{"compound": "ZnInPS", "space_group": "R3m, No. 160", "system": "T = 600 K", "method": "DFT (r2SCAN)", "median phonon mean free path for heat conduction [nm]": 73, "v_median of heat-carrying phonons [km/s]": 2.5, "median phonon lifetime (heat-carrying modes) [ps]": 26}
{"compound": "Ba2YCu5S6", "space_group": "C2/m, No. 12", "system": "T = 300 K", "method": "DFT (r2SCAN)", "median phonon mean free path for heat conduction [nm]": 24, "v_median of heat-carrying phonons [km/s]": 2.3, "median phonon lifetime (heat-carrying modes) [ps]": 9.7}
{"compound": "CrSnMoO6", "space_group": "P4_2nm, No. 102", "system": "T = 600 K", "method": "r²SCAN+U", "median phonon mean free path for heat conduction [nm]": 47, "v_median of heat-carrying phonons [km/s]": 4.0, "median phonon lifetime (heat-carrying modes) [ps]": 10}
{"compound": "plattnerite (lead dioxide)", "system": "T = 600 K", "method": "DFT (r2SCAN)", "median phonon mean free path for heat conduction [nm]": 12, "v_median of heat-carrying phonons [km/s]": 2.6, "median phonon lifetime (heat-carrying modes) [ps]": 5.0}